First-principles data

SrAl2SiO3N2 (space group P212121) was studied in r²SCAN, where its volume of the unit cell (Z = 4) equals 450.0 Å³.

Within r²SCAN+rVV10, Ag15Cd8MoSi8Te8Se24 (space group P1) is found to have a unit cell volume (Z = 1) of 1688 Å³ and a volume per atom of 26.38 Å³.

NaReO4 (space group Cmcm) was studied in PBE, where its conventional cell volume equals 431.5 Å³ and its number of atoms in the cell equals 24.

WRuAl2 (space group I4/mmm) was studied in MACE-MPA-0 (machine-learned potential), where its unit cell volume equals 116.6 Å³ and its number of atoms in the cell equals 8.

Within r²SCAN+rVV10, C20H16F8I4O4 (space group P-1) is found to have a volume of the conventional unit cell of 633.4 Å³ and a number of atoms in the cell of 52.

Within r²SCAN+rVV10, Pb2EuS3 (space group P-3m1) is found to have a cell volume (Z = 1) of 156.4 Å³.

Within PET-OMat-S (machine-learned potential), EuAl3Ga (space group I4mm) is found to have a unit cell volume of 207.7 Å³ and a number of atoms in the cell of 10.

TlScW2O8 (space group C2/c) was studied in r²SCAN, where its cell volume equals 606.2 Å³, its number of formula units Z equals 4 and its volume per atom equals 12.63 Å³.

Within r²SCAN+rVV10, Na3Cd2Bi3 (space group Cmcm) is found to have a cell volume (32 atoms) of 956.5 Å³.

Within PBEsol, Y2CuAu (space group Fm-3m) is found to have a volume of the unit cell (Z = 4) of 341.6 Å³ and a volume per atom of 21.35 Å³.

Within MACE-MPA-0 (machine-learned potential), Sr2ScTaO6 (space group Pmm2) is found to have a unit cell volume (10 atoms) of 137.6 Å³.

Within r²SCAN, BaSrZr2O6 (space group Cmmm) is found to have a volume of the conventional unit cell of 289.4 Å³ and a number of atoms in the cell of 20.